Simulation summary

DFT-r2SCAN predicts that TaNb2In (space group Cmmm) has a R at λ = 450 nm of 56 %, a R at λ = 550 nm of 54 %, a R at λ = 633 nm of 54 % and a R at λ = 650 nm of 55 %.

DFT-r2SCAN predicts that Ti6Co2N (space group P21/c) has a R at λ = 450 nm of 55 %, a R at λ = 550 nm of 53 %, a R at λ = 633 nm of 53 % and a R at λ = 650 nm of 53 %.

DFT-r2SCAN gives Ni6AlGe (space group P4/mmm) a R at λ = 450 nm of 61 %, a R at λ = 550 nm of 67 %, a R at λ = 633 nm of 69 % and a R at λ = 650 nm of 69 %.

DFT-r2SCAN gives YAuP2 (space group P4/nmm) a R at λ = 450 nm of 43 %, a R at λ = 550 nm of 45 %, a R at λ = 633 nm of 50 % and a R at λ = 650 nm of 50 %.

DFT-r2SCAN gives Pt4AgZn5 (space group P4/mmm) a R at λ = 450 nm of 49 %, a R at λ = 550 nm of 59 %, a R at λ = 633 nm of 64 % and a R at λ = 650 nm of 64 %.

DFT-r2SCAN gives Ta2RhAu (space group P4mm) a R at λ = 450 nm of 55 %, a R at λ = 550 nm of 52 %, a R at λ = 633 nm of 52 % and a R at λ = 650 nm of 51 %.

DFT-r2SCAN gives Pt2NiGe (space group Fmmm) a R at λ = 450 nm of 58 %, a R at λ = 550 nm of 60 %, a R at λ = 633 nm of 60 % and a R at λ = 650 nm of 61 %.

DFT-r2SCAN gives Nb2Te3 (space group P21/m) a R at λ = 450 nm of 41 %, a R at λ = 550 nm of 41 %, a R at λ = 633 nm of 41 % and a R at λ = 650 nm of 41 %.

DFT-r2SCAN gives Mg2In (space group Immm) a R at λ = 450 nm of 87 %, a R at λ = 550 nm of 86 %, a R at λ = 633 nm of 84 % and a R at λ = 650 nm of 84 %.

r²SCAN+rVV10 predicts that Y3HfSb5 (space group P63/mcm) has a R at λ = 450 nm of 50 %, a R at λ = 550 nm of 54 %, a R at λ = 633 nm of 54 % and a R at λ = 650 nm of 54 %.

DFT-r2SCAN predicts that Sr3Pt2Zn3 (space group Cmcm) has a R at λ = 450 nm of 54 %, a R at λ = 550 nm of 51 %, a R at λ = 633 nm of 52 % and a R at λ = 650 nm of 54 %.

DFT-r2SCAN predicts that Sr2LaAu3 (space group Cmmm) has a R at λ = 450 nm of 17 %, a R at λ = 550 nm of 60 %, a R at λ = 633 nm of 65 % and a R at λ = 650 nm of 63 %.

DFT-r2SCAN gives Pd5GaAl2 (space group Pbam) a R at λ = 450 nm of 53 %, a R at λ = 550 nm of 58 %, a R at λ = 633 nm of 62 % and a R at λ = 650 nm of 62 %.

DFT-r2SCAN gives BaIn7 (space group P4/mmm) a R at λ = 450 nm of 69 %, a R at λ = 550 nm of 67 %, a R at λ = 633 nm of 63 % and a R at λ = 650 nm of 63 %.

DFT-r2SCAN predicts that Ba2MgIr2Ga (space group Ibam) has a R at λ = 450 nm of 55 %, a R at λ = 550 nm of 52 %, a R at λ = 633 nm of 53 % and a R at λ = 650 nm of 54 %.

r²SCAN+rVV10 gives Sb (space group Cmce) a R at λ = 450 nm of 59 %, a R at λ = 550 nm of 59 %, a R at λ = 633 nm of 58 % and a R at λ = 650 nm of 58 %.

DFT-r2SCAN gives θ-CuGa2 (space group P4/mmm) a R at λ = 450 nm of 70 %, a R at λ = 550 nm of 67 %, a R at λ = 633 nm of 65 % and a R at λ = 650 nm of 65 %.

DFT-r2SCAN gives Ta2W (space group I4/mmm) a R at λ = 450 nm of 49 %, a R at λ = 550 nm of 50 %, a R at λ = 633 nm of 51 % and a R at λ = 650 nm of 51 %.

DFT-r2SCAN predicts that ScTi2Zn3 (space group P4/mmm) has a R at λ = 450 nm of 50 %, a R at λ = 550 nm of 51 %, a R at λ = 633 nm of 53 % and a R at λ = 650 nm of 54 %.

r²SCAN+rVV10 gives Rb3Ag2CdCl9 (space group P-3m1) a R at λ = 450 nm of 1 %, a R at λ = 550 nm of 3 %, a R at λ = 633 nm of 9 % and a R at λ = 650 nm of 17 %.

DFT-r2SCAN gives Sr4Pd3Ge (space group Pmm2) a R at λ = 450 nm of 37 %, a R at λ = 550 nm of 48 %, a R at λ = 633 nm of 47 % and a R at λ = 650 nm of 46 %.

DFT-r2SCAN gives Sr2IrPdGa4 (space group Amm2) a R at λ = 450 nm of 38 %, a R at λ = 550 nm of 56 %, a R at λ = 633 nm of 65 % and a R at λ = 650 nm of 65 %.

DFT-r2SCAN predicts that SrPd2Sn2 (space group P21/m) has a R at λ = 450 nm of 45 %, a R at λ = 550 nm of 65 %, a R at λ = 633 nm of 71 % and a R at λ = 650 nm of 72 %.

DFT-r2SCAN predicts that Ti2Cd (space group I4/mmm) has a R at λ = 450 nm of 56 %, a R at λ = 550 nm of 59 %, a R at λ = 633 nm of 57 % and a R at λ = 650 nm of 57 %.